Computed values

Q: What does DFT-r2SCAN give for Zn4RuSc5 (P4/mmm)?
A: The mean Bader charge on scandium atoms is 1.47 e, the mean Bader charge on ruthenium atoms is -1.85 e and the mean Bader charge on zinc atoms is -1.37 e.

Q: What does DFT-r2SCAN give for VNi2Rh5 (Fmm2)?
A: The μ_V is -1.18 Bohr magnetons and the μ_Ni is 0.89 Bohr magnetons.

Q: What does r2SCAN+rVV10 give for Ta4InTe6Se2 (Imm2)?
A: The formation enthalpy is -0.5 eV/atom.

Q: What does DFT-r2SCAN give for Al4In2La3 (C2/m)?
A: The elastic stiffness C11 is 114 GPa, the elastic stiffness C12 is 36.0 GPa, the elastic stiffness C13 is 25.1 GPa, the elastic stiffness C22 is 146 GPa, the elastic stiffness C23 is 36.1 GPa and the elastic stiffness C33 is 124 GPa.

Q: What does r2SCAN+rVV10 give for an InTe(100) [Fm-3m]/ZrO2(100) [P42/nmc] stack, coincidence cell 3?
A: The minimum distance across the interface d_min is 2.14 Å and the interface dipole (ID) is 1.36 eV.

Task: estimate the DFT-r2SCAN result for Zn8Ag3Ca3 (Immm).
Answer: interband imaginary permittivity ε″ at 0.5 eV 96, interband imaginary permittivity ε″ at 0.75 eV 57, interband imaginary permittivity ε″ at 1 eV 48, interband imaginary permittivity ε″ at 1.25 eV 38, interband imaginary permittivity ε″ at 1.5 eV 29 and interband imaginary permittivity ε″ at 2 eV 13

Q: What does DFT-PBEsol give for VCo3Pd2 (C2/m) (remark: doubtful)?
A: The atomic volume is 12 Å³/atom.

Q: What does r2SCAN+rVV10 give for PdNa2Br5 (Cmcm)?
A: The visible light transmittance of a 10 nm film is 65 %, the spectral width of the hyperbolic regime is 1.51 eV and the interband ε2 averaged over 800–2500 nm is 0.75.

Q: What does DFT-r2SCAN give for ordered Ga0.2Sc0.8N (Imm2)?
A: The hole eff. mass (directional harmonic avg.) is 2.503 mₑ.

Task: estimate the DFT-HSE06 result for Fe3Ca3SbSi2O14 (P321).
Answer: formation enthalpy -2.4 eV/atom

Task: estimate the r2SCAN+rVV10 result for Hf4CsSi6Te2 (Cmmm).
Answer: formation enthalpy -0.7 eV/atom

Task: estimate the DFT-r2SCAN result for Ca3Ir7B2 (R-3m).
Answer: electronic DOS at the Fermi energy 0.55 per eV per atom